Calculated properties

At the r2SCAN level, CsAs2F7 in Fmm2 shows a density of 3.72 g/cm^3, a signed distance to the hull of all other phases (positive above) of 19 meV atom⁻¹ and an atomisation energy per atom of 3.71 eV/atom.
According to r2SCAN, AlTiTaO₆ in P2, #3 has a density of 6.41 g/cm^3, a signed distance to the hull of all other phases (positive above) of 48 meV atom⁻¹ and an atomisation energy per atom of 6.90 eV/atom.